{"formula": "Mn₃TiP₆Te₂O₂₄", "sg": "R3, rhombohedral", "xc": "r2SCAN+U", "width of the fully spin-polarized energy window below the VBM [eV]": 0.05, "opposite-spin CBM relative to the overall CBM [eV]": 0.00}